When a Si-on-Ga substitution in RuGa2 in Fddd (in the growth that favours it most) is calculated with r2SCAN with HSE06 band edges, the formation energy with Fermi level in mid gap is 0.49 eV.

We ran r2SCAN with HSE06 band edges on Al on Be's site in BeCdSi2P4 in I-4 (in the growth that favours it most) and found that its formation energy with Fermi level in mid gap is -0.16 eV.

When a Eu-on-Sr substitution in SrTiN2 in P4/nmm (in the growth that favours it most) is calculated with r2SCAN with HSE06 band edges, the formation energy with Fermi level in mid gap is -0.21 eV.

When a missing S atom in alpha-SnS in Pnma (in the growth that favours it most) is calculated with r2SCAN+rVV10 with HSE06 band edges (remark: further charges may be stable), the formation energy with Fermi level in mid gap is 1.49 eV.

We ran r2SCAN with HSE06 band edges on an interstitial Li atom in ZnO in P63mc (in the growth that favours it most) and found that its formation energy with Fermi level in mid gap is -0.51 eV.

We ran r2SCAN with HSE06 band edges on antisite Te on the S sublattice in ordered CuInTe0.5S1.5 in C2 (site 4c at 0.25 0.73 0.73, in the growth that favours it most) and found that its formation energy with Fermi level in mid gap is 0.13 eV.

When Sb on Se's site in Na2Se3 in Pnma (site 4c at 0.38 0.25 0.2, in the growth that favours it most) is calculated with r2SCAN with HSE06 band edges, the formation energy with Fermi level in mid gap is 1.24 eV.

When an Al-on-Ge substitution in Cu2CdGeSe4 in Pmn21 (in the growth that favours it most) is calculated with r2SCAN with HSE06 band edges, the formation energy with Fermi level in mid gap is 0.43 eV.

When a Pm-on-Zn substitution in ZnGa2SiAs4 in I-42m (in the growth that favours it most) is calculated with r2SCAN with HSE06 band edges, the formation energy with Fermi level in mid gap is 2.77 eV.

When O on S's site in CoAsS in Pmn21 (in the growth that favours it most) is calculated with r2SCAN with HSE06 band edges, the formation energy with Fermi level in mid gap is 1.11 eV.

When a Pr-on-Sc substitution in Sc2TeSe2 in Immm (in the growth that favours it most) is calculated with r2SCAN+rVV10 with HSE06 band edges, the formation energy with Fermi level in mid gap is 0.83 eV.

We ran r2SCAN with HSE06 band edges on a N-on-O substitution in BaHf(PO4)2 in P-3m1 (site 6i at 0.18 0.82 0.33, in the growth that favours it most) (remark: The perfect crystal gains by a distortion that a defect or a carrier set off in another calculation, so it is probably unstable at 0 K, and these numbers are for the undistorted form) and found that its formation energy with Fermi level in mid gap is 1.80 eV.

We ran r2SCAN with HSE06 band edges on interstitial H in CuMg2InS4 in I-42m (in the growth that favours it most) and found that its formation energy with Fermi level in mid gap is 1.50 eV.

When a F-on-O substitution in TiSnO4 in I41md (site 8b at 0 0.2 0.24, in the growth that favours it most) is calculated with r2SCAN with HSE06 band edges (remark: further charges may be stable), the formation energy with Fermi level in mid gap is -1.00 eV.

We ran r2SCAN with HSE06 band edges on Zn on Be's site in Zn3BeSe4 in I-42m (in the growth that favours it most) and found that its formation energy with Fermi level in mid gap is 0.05 eV.

When an interstitial H atom in AgMg2InS4 in I-42m (in the growth that favours it most) is calculated with r2SCAN with HSE06 band edges, the formation energy with Fermi level in mid gap is 1.29 eV.

When a missing Mg atom in Mg2P2Se6 in R-3 (in the growth that favours it most) is calculated with r2SCAN+rVV10 with HSE06 band edges (remark: further charges may be stable), the formation energy with Fermi level in mid gap is 0.35 eV.

When a C-on-Ga substitution in GaAs (in the growth that favours it most) is calculated with r2SCAN with HSE06 band edges, the formation energy with Fermi level in mid gap is 4.01 eV.

We ran r2SCAN+rVV10 with HSE06 band edges on a F-on-S substitution in Rb3Pr3P4S16 in P-1 (site 2i at 0.27 0.08 0.7, in the growth that favours it most) and found that its formation energy with Fermi level in mid gap is 1.42 eV.

We ran r2SCAN with HSE06 band edges on an interstitial H atom in Sr3P14 in P21/c (in the growth that favours it most) and found that its formation energy with Fermi level in mid gap is 1.22 eV.

We ran r2SCAN with HSE06 band edges on a La-on-Sr substitution in Sr6Y2Ga4O15 in C2 (site 2b at 0 0.94 0.5, in the growth that favours it most) (remark: further charges may be stable) and found that its formation energy with Fermi level in mid gap is -0.88 eV.

We ran r2SCAN+rVV10 with HSE06 band edges on a missing Ba atom in Ba2CaBi2 in Cmc21 (site 4a at 0 0.04 0, in the growth that favours it most) and found that its formation energy with Fermi level in mid gap is 2.18 eV.

When O vacancy in Ca(OH)Cl in P63mc (in the growth that favours it most) is calculated with r2SCAN with HSE06 band edges (remark: further charges may be stable), the formation energy with Fermi level in mid gap is 1.87 eV.

We ran r2SCAN+rVV10 with HSE06 band edges on a missing Sr atom in Sr2SnS4 in Ama2 (site 4b at 0.25 0.19 0.46, in the growth that favours it most) (remark: further charges may be stable) and found that its formation energy with Fermi level in mid gap is 1.01 eV.